When Sn7MgBa8O16 in Cm, no. 8 is calculated with r²SCANh, the unit cell volume (64 atoms) is 1276 Å³.
When AgP3O6 in P2/m, no. 10 is calculated with MS-B86bl, the unit cell volume is 152.3 Å³ and the number of formula units Z is 1.
When TiV12N3 in P-1 is calculated with r2SCAN, the cell volume is 192.3 Å³, the number of formula units Z is 1 and the volume per atom is 12.02 Å³.
When Al2CuLiTe4 in I-4, no. 82 is calculated with MS0, the conventional cell volume (16 atoms) is 452.6 Å³.
We ran r2SCAN on Al6TiSc in P4/mmm, no. 123 and found that its cell volume (8 atoms) is 130.0 Å³ and its volume per atom is 16.25 Å³.
We ran r2SCAN on InZn4Cu3Pd2 in Cmmm, no. 65 and found that its unit cell volume is 277.8 Å³, its number of atoms in the cell is 20 and its volume per atom is 13.89 Å³.
We ran r2SCAN on zircon VGdO4 and found that its unit cell volume is 330.0 Å³, its number of formula units Z is 4 and its volume per atom is 13.75 Å³.
We ran r2SCAN on B3 BeS and found that its unit-cell volume is 115.9 Å³ and its number of atoms in the cell is 8.
When MnPtCaSi2 in I-4m2, no. 119 is calculated with PBEsol, the volume of the unit cell (10 atoms) is 161.6 Å³.
When Cu6TiY2 in P6/mmm, no. 191 is calculated with r2SCAN, the unit cell volume is 148.3 Å³ and the number of atoms in the cell is 9.
When Mg3Al3In2ScO12 in Cm, no. 8 is calculated with PBEsol, the cell volume (42 atoms) is 465.0 Å³.
We ran r2SCAN on NaFe2As2 in I4/mmm and found that its unit cell volume (Z = 2) is 194.9 Å³.
When BiSrAs in P21/m, no. 11 is calculated with r²SCAN+rVV10, the unit-cell volume (6 atoms) is 180.7 Å³.
We ran PET-OMAD-S+D3(BJ) (machine-learned potential) on GaCuCl4 in P2/m, no. 10 and found that its volume of the unit cell is 117.0 Å³ and its number of atoms in the cell is 6.
We ran r2SCAN on Ca2HfSnO6 in C2/m and found that its unit cell volume (Z = 2) is 253.9 Å³.
When beta-LiAl in Fd-3m is calculated with WC, the unit cell volume is 253.4 Å³ and the number of atoms in the cell is 16.
We ran r²SCAN+D3(BJ) on C6H4Te4 in P21/c and found that its cell volume V (56 atoms) is 1026 Å³ and its volume per atom is 18.32 Å³.
When Cs2AgBiBr6 in Fm-3m is calculated with r2SCAN, the unit cell volume (Z = 4) is 1458 Å³.
When Nb2CrN3 in I4/mmm, no. 139 is calculated with MACE-MPA-0 (machine-learned potential) (remark: not the ground state), the cell volume V (12 atoms) is 125.6 Å³.
When SnAuCu in I4mm, no. 107 is calculated with SevenNet-0 (machine-learned potential), the volume of the conventional unit cell (6 atoms) is 110.1 Å³.
We ran PBEsol on SnFe3 in Immm, no. 71 and found that its cell volume is 103.5 Å³, its number of atoms in the cell is 8 and its volume per atom is 12.93 Å³.
When YNbC2 in Pnma is calculated with r2SCAN, the volume of the conventional unit cell is 223.4 Å³, the number of formula units Z is 4 and the volume per atom is 13.96 Å³.
When Hg4STe3 in P3m1, no. 156 is calculated with PBEsol, the volume of the unit cell is 257.2 Å³ and the number of formula units Z is 1.
We ran r2SCAN on Ba5Pd6 in Cmmm and found that its volume of the conventional unit cell (22 atoms) is 644.4 Å³ and its volume per atom is 29.29 Å³.
We ran PBEsol on hcp Ag in P63/mmc and found that its unit cell volume (2 atoms) is 33.30 Å³ and its volume per atom is 16.65 Å³.
We ran MACE-MPA-0 (machine-learned potential) on HgMg2Se3 in Imm2 and found that its cell volume is 340.8 Å³ and its number of formula units Z is 2.
We ran LDA on BiSc3SeTe5 in Cm and found that its unit cell volume is 557.1 Å³ and its number of atoms in the cell is 20.
When BeNiYB in Cmcm, no. 63 is calculated with r2SCAN, the unit-cell volume is 206.2 Å³, the number of formula units Z is 4 and the volume per atom is 12.89 Å³.
We ran r²SCAN+rVV10 on SnPdZr in F-43m, no. 216 and found that its volume of the conventional unit cell (12 atoms) is 254.4 Å³.
When Mg2Si in Fm-3m, no. 225 is calculated with PET-OMat-S (machine-learned potential), the volume of the conventional unit cell is 258.0 Å³, the number of atoms in the cell is 12 and the volume per atom is 21.50 Å³.
We ran r2SCAN on Ni4SiGe in Pmn21, no. 31 and found that its unit cell volume is 133.7 Å³, its number of atoms in the cell is 12 and its volume per atom is 11.14 Å³.
We ran r²SCAN+U+rVV10 on Fe2Cr4O15 in C2 and found that its cell volume V (Z = 2) is 556.9 Å³.